First-principles data

Bi5S7 (space group C2/m) was studied in r²SCAN, where its electronic DOS in a window of about ±0.4 eV centered on the Fermi energy equals 0.297 states/eV per atom.